First-principles data

According to r²SCAN+rVV10, BaZr2Bi2 [I4/mmm, tetragonal] has a volume scaling exponent of the magnetic moment of 2.48 and an inverse volume compressibility of 49.4 GPa.